{"compound": "C30H28F4N12O6", "space_group": "P-1", "method": "r²SCAN+rVV10", "mean Bader basin volume (C) [Å³]": 8.8, "mean Bader basin volume (H) [Å³]": 5.4, "mean Bader basin volume (O) [Å³]": 17.3, "mean Bader basin volume (N) [Å³]": 13.2, "mean Bader basin volume (F) [Å³]": 15.6}
{"compound": "beta-Cr2N", "space_group": "P-31m", "system": "-1.6% uniaxial strain along [0001]", "method": "rMS-RPBEl", "density of states within about 0.2 eV of the Fermi level [states/eV per atom]": 0.986, "energy relative to the unstrained cell [meV/atom]": 1.248, "uniaxial stress, positive in tension [GPa]": -3.378}
{"compound": "Bi2Se2S", "space_group": "R3m, #160", "system": "Sn_Bi center, Wyckoff position 3a (0, 0, 0.2)", "method": "r²SCAN+rVV10 with HSE06 band edges", "remark": "further charges may be stable", "emission width at 300 K (hole capture at charge -1) [eV]": 0.31}
{"compound": "zinc indium gallium oxide Zn4InGaO7", "space_group": "P63/mmc, #194", "system": "(0001)-oriented surface, half a layer of GaO termination above O", "method": "r²SCAN", "surface energy [J/m2]": 1.68}
{"compound": "NbFe2Au7 intermetallic", "space_group": "P4/mmm, #123", "method": "r²SCAN", "largest atomic moment [μB]": 3.38, "magnetisation [T]": 0.00, "size of the spin polarisation at Fermi level [%]": 0.00, "lead of parallel spins over the best other order [meV per magnetic atom]": -84}
{"compound": "YAgO2", "space_group": "R-3m", "method": "SevenNet-l3i5 (machine-learned potential)", "shear modulus (Hill average) [GPa]": 28.63, "Young's modulus (Hill average) [GPa]": 78.76, "elastic constant C11 [GPa]": 155.0, "elastic constant C12 [GPa]": 59.10, "elastic constant C13 [GPa]": 73.56, "elastic constant C33 [GPa]": 260.0}
{"compound": "HfCuGa5", "space_group": "P4/mmm", "method": "r²SCAN+rVV10", "volume [Å³/atom]": 16.4}
{"compound": "Ti6Pd5Au", "space_group": "Immm", "method": "r²SCAN", "sizes of spin moments (with spin-orbit coupling, Ti) [μB]": 0.69}